Simulation summary

Task: estimate the rigid-ion Morse (force field) result for Mg2GeSiO6 (R3).
Answer: G_H 88.35 GPa, modulus of elasticity (Hill average) 230.1 GPa, single-crystal elastic constant C11 382.3 GPa, single-crystal elastic constant C12 158.6 GPa, single-crystal elastic constant C13 88.75 GPa and single-crystal elastic constant C33 327.3 GPa